Simulation summary

wurtzite MgTe (P63mc); revTPSS; unit cell volume (4 atoms): 136.5 Å³
Au3TaSeS3 (R3m); PBEsol; unit cell volume (hexagonal axes, Z = 3): 614.6 Å³; volume per atom: 25.61 Å³
ScAuZn (Immm); r2SCAN; volume of the unit cell: 213.5 Å³; number of formula units Z: 4
orthorhombic CaTiO3 (Pnma); r2SCANh; unit cell volume: 221.2 Å³; number of atoms in the cell: 20
TiAl4 (I4/mmm); EAM (force field); conventional cell volume (Z = 2): 169.4 Å³
Rb16Hg7PdF32 (P4/mmm); r2SCAN0; unit cell volume: 1122 Å³; number of atoms in the cell: 56
Rb2Pd3Se4 (Fddd); PBEsol; cell volume (72 atoms): 1896 Å³
NbAlB4 (Pmmm); PET-MAD-S 1.6 (machine-learned potential); unit cell volume (Z = 1): 53.39 Å³
NiPtAsI (P3m1); MACE-MPA-0 (machine-learned potential); cell volume (Z = 1): 79.55 Å³
Li3Ni4SbO8 (P-1); r2SCAN+U; cell volume: 147.4 Å³; number of atoms in the cell: 16; volume per atom: 9.210 Å³
TiPN3 (C2/c); r2SCAN; unit cell volume (40 atoms): 393.2 Å³; volume per atom: 9.830 Å³
InAlBP3 (Cm); PBEsol; cell volume V (Z = 2): 220.8 Å³; volume per atom: 18.40 Å³
Dy4HgSe2 (I4/mmm); r2SCAN+rVV10; conventional cell volume (14 atoms): 360.6 Å³; volume per atom: 25.76 Å³
ordered Si0.5Ge0.5 (P63mc); HSE06; unit cell volume (16 atoms): 341.9 Å³; volume per atom: 21.37 Å³
MoCo5 (Cmmm); SevenNet-0 (machine-learned potential); volume of the unit cell: 137.2 Å³; number of formula units Z: 2; volume per atom: 11.44 Å³
ordered Mg0.4Zn0.6 (Fdd2); r2SCAN; unit cell volume: 699.6 Å³; number of atoms in the cell: 40